{"compound": "Ta₂V₃Ir", "space_group": "#194", "method": "DFT-r2SCAN", "ρλ figure of merit along the worst transport axis [×10⁻¹⁶ Ω m²]": 21.7}
{"compound": "Ta₃VCr₈", "space_group": "#156", "method": "DFT-r2SCAN", "ρλ figure of merit along the worst transport axis [×10⁻¹⁶ Ω m²]": 15.0}
{"compound": "Sr₂Pd₃AlGe₄", "space_group": "#115", "method": "DFT-r2SCAN", "ρλ figure of merit along the worst transport axis [×10⁻¹⁶ Ω m²]": 28.2}
{"compound": "Au3InGe", "space_group": "P21/m", "method": "DFT-r2SCAN", "ρλ figure of merit along the worst transport axis [×10⁻¹⁶ Ω m²]": 16.7}